DFT results

| compound | space group | functional | remark | result |
|---|---|---|---|---|
| GaN₄TaZn₂ | #31 | DFT (r2SCAN) | - | cell volume (16 atoms) 195.5 Å³ |
| AgI | Fm-3m | GFN1-xTB (tight binding) | - | volume of the unit cell 231.4 Å³; number of formula units Z 4 |
| Na₄Se₄Sn | #114 | DFT (PBEsol) | - | volume of the conventional unit cell 479.1 Å³; number of formula units Z 2 |
| ZrPtSn | P63mc | DFT (PBE) | - | conventional cell volume 124.8 Å³; number of formula units Z 2 |
| AgPtSb₂Yb₂ | #115 | DFT (r2SCAN) | - | unit cell volume (6 atoms) 147.4 Å³; volume per atom 24.57 Å³ |
| GeHf₂NiSi | #12 | DFT (PBEsol) | - | unit cell volume (Z = 4) 312.2 Å³ |
| KNiS6I | P312 | MACE-MPA-0 (machine-learned potential) | doubtful: it relaxed to a cell whose proportions differ from the given one's by over 8% | unit cell volume 285.5 Å³; number of formula units Z 1 |
| 3R graphite (C) | - | DFT (LDA) | - | unit-cell volume (hexagonal axes, 6 atoms) 51.02 Å³ |
| Ir3S8 | R-3 | DFT (r2SCAN) | - | unit cell volume (hexagonal axes) 552.2 Å³; number of atoms in the cell 33 |
| CoGe2 | P42/mnm | hybrid DFT (HSE06) | - | cell volume 97.46 Å³; number of atoms in the cell 6 |
| CdGeLi₂Se₃Te | #8 | SOGGA | - | volume of the conventional unit cell (Z = 2) 402.1 Å³ |
| C₂SiV | #156 | DFT (PBE) | - | conventional cell volume 87.98 Å³; number of formula units Z 2 |